compound & method & interface energy [J/m²] \\
\hline
RhTe2 on 4H-SiC(0001) & r2SCAN & 0.93 \\
Pt2Sn3 on CdS(0001) & r2SCAN & 0.31 \\